Formula & Space group & Case & Functional & Remark & Highest-frequency Γ mode without LO–TO splitting [1/cm] \\
\hline
Hf3TiPd2 & P4mm & - & PBEsol & without LO-TO splitting & 259 \\
Ru6Pt & R-3m & - & PBEsol & without LO-TO splitting & 239 \\
Ga2PSb & R3m & - & BEEF-vdW & without LO-TO splitting & 338 \\
AgHgPO4 & Pc & - & SevenNet-l3i5+D3(BJ) (machine-learned potential) & doubtful: it relaxed to a cell whose proportions differ from the given one's by over 8%; without LO-TO splitting & 969 \\
tetragonal Ta5Ni4P4 & I4/m & - & r2SCAN & without LO-TO splitting & 419 \\
rhombohedral SrNiZnGa & R3m & on the lattice of SrAgZnGa & MACE-MPA-0 (machine-learned potential) & without LO-TO splitting & 160 \\
orthorhombic YAl2N3 & Cmc21 & - & PBEsol & without LO-TO splitting & 737 \\
tetragonal YTiO & P4/nmm & - & MACE-MPA-0 (machine-learned potential) & without LO-TO splitting & 306 \\
hexagonal LaNiCd & P-62m & - & MACE-MPA-0 (machine-learned potential) & without LO-TO splitting & 146 \\
cubic YCrNi4 & F-43m & - & PET-OMat-S (machine-learned potential) & without LO-TO splitting & 323 \\
trigonal BaGeIrO6 & P312 & - & r2SCAN & without LO-TO splitting & 730 \\
cubic TiCoCuIn & F-43m & - & PBEsol & without LO-TO splitting & 230 \\
SrLaON & R3m & - & r2SCAN & without LO-TO splitting & 470 \\
trigonal NaInGeF6 & P312 & - & PET-MAD-S 1.6 (machine-learned potential) & without LO-TO splitting & 579 \\
cubic Mg6GeO8 & Fm-3m & -4.5% biaxial strain in the (001) plane & PBEsol & without LO-TO splitting & 652 \\
tetragonal Hf3Se2 & I4/mmm & +1.5% uniaxial strain along [110], other dimensions held & r2SCAN+D3(BJ) & without LO-TO splitting & 201 \\